{"formula": "As4GeTh5", "sg": "#71", "xc": "r²SCAN", "unit cell volume (Z = 2) [Å³]": 548.2, "volume per atom [Å³]": 27.41}
{"formula": "lead germanide PbGe", "sg": "#119", "xc": "GGA-PBEsol", "unit cell volume [Å³]": 99.76, "number of atoms in the cell": 4}
{"formula": "BeSnZnSe3", "sg": "P3m1", "xc": "PET-OMat-S (machine-learned potential)", "remark": "doubtful: it relaxed to a cell whose proportions differ from the given one's by over 8%", "unit cell volume (Z = 1) [Å³]": 171.6}
{"formula": "Zr5Pb2C3", "sg": "R-3m", "xc": "r²SCAN", "unit cell volume (hexagonal axes) [Å³]": 525.9, "number of atoms in the cell": 30}
{"formula": "Be2PoTe", "sg": "P-4m2", "xc": "r²SCAN", "unit cell volume [Å³]": 95.64, "number of formula units Z": 1}
{"formula": "Ta-V-Re compound Ta2VRe2", "sg": "#63", "xc": "r²SCAN", "unit cell volume (Z = 4) [Å³]": 312.4, "volume per atom [Å³]": 15.62}
{"formula": "omega-phase Ti", "xc": "SCAN", "unit cell volume (3 atoms) [Å³]": 51.05}
{"formula": "BaSbAs2", "sg": "C2/m", "xc": "r2SCAN+rVV10", "unit cell volume [Å³]": 473.9, "number of atoms in the cell": 16, "volume per atom [Å³]": 29.62}
{"formula": "S2SeZn3", "sg": "#119", "xc": "PBEsol+D3", "unit cell volume (Z = 2) [Å³]": 234.6}
{"formula": "CaFe2O4-type In2O4Sr", "xc": "SCAN", "unit cell volume (28 atoms) [Å³]": 369.6, "volume per atom [Å³]": 13.20}
{"formula": "Hf-Pb compound HfPb2", "sg": "#63", "xc": "MACE-MPA-0 (machine-learned potential)", "unit cell volume [Å³]": 303.0, "number of formula units Z": 4}
{"formula": "nickel cobalt hafnium oxide NiCo2HfO6", "sg": "#146", "xc": "GGA-PBEsol", "unit cell volume (hexagonal axes) [Å³]": 285.4, "number of atoms in the cell": 30}
{"formula": "actinium tantalum oxide AcTa7O19", "sg": "#1", "xc": "HSE", "unit cell volume [Å³]": 366.1, "number of formula units Z": 1}
{"formula": "Ge2O9Si2Sn", "sg": "#5", "xc": "HISS", "unit cell volume [Å³]": 332.9, "number of formula units Z": 2}
{"formula": "yttrium tantalum rhenium nitride Y2TaReN6", "sg": "#7", "xc": "r²SCAN", "unit cell volume (20 atoms) [Å³]": 242.2}
{"formula": "α-CTa2", "xc": "PET-OMat-S (machine-learned potential)", "unit cell volume [Å³]": 41.81, "number of atoms in the cell": 3, "volume per atom [Å³]": 13.94}